Calculated properties

[r2SCAN meta-GGA] CsK2Yb(PO4)2 in P-3m1: mean Bader basin volume (Cs) = 32.4 Å³, mean Bader basin volume (K) = 18.8 Å³, mean Bader basin volume (Yb) = 12.1 Å³, mean Bader basin volume (P) = 2.8 Å³, mean Bader basin volume (O) = 16.3 Å³
[r2SCAN meta-GGA] hexagonal PdCe2Si3 in P6/mmm: mean Bader basin volume (Ce) = 21.1 Å³, mean Bader basin volume (Pd) = 22.9 Å³, mean Bader basin volume (Si) = 20.3 Å³
[r2SCAN meta-GGA] trigonal Sn3AlIn2Au4 in P3m1: mean Bader basin volume (Au) = 26.5 Å³, mean Bader basin volume (In) = 20.9 Å³, mean Bader basin volume (Al) = 11.4 Å³, mean Bader basin volume (Sn) = 23.1 Å³
[r2SCAN+rVV10] tetragonal TlK3Cl4 in I4/mmm: mean Bader basin volume (K) = 21.4 Å³, mean Bader basin volume (Tl) = 32.2 Å³, mean Bader basin volume (Cl) = 37.5 Å³
[r2SCAN meta-GGA] La2Sc3In4 in P21/c: mean Bader basin volume (La) = 25.9 Å³, mean Bader basin volume (Sc) = 14.5 Å³, mean Bader basin volume (In) = 38.2 Å³
[r2SCAN+rVV10] orthorhombic C2H2AgN7O4 in P212121: mean Bader basin volume (Ag) = 20.6 Å³, mean Bader basin volume (C) = 10.0 Å³, mean Bader basin volume (O) = 14.8 Å³, mean Bader basin volume (N) = 9.3 Å³, mean Bader basin volume (H) = 4.5 Å³
[r2SCAN+rVV10] monoclinic C7H4Cl5FOTi in P21/c: mean Bader basin volume (Ti) = 8.1 Å³, mean Bader basin volume (H) = 6.0 Å³, mean Bader basin volume (C) = 9.8 Å³, mean Bader basin volume (O) = 13.8 Å³, mean Bader basin volume (Cl) = 30.6 Å³, mean Bader basin volume (F) = 17.1 Å³
[r2SCAN meta-GGA] tetragonal Ni2NbHfSi4 in P4mm: mean Bader basin volume (Hf) = 13.4 Å³, mean Bader basin volume (Nb) = 13.9 Å³, mean Bader basin volume (Ni) = 11.9 Å³, mean Bader basin volume (Si) = 15.7 Å³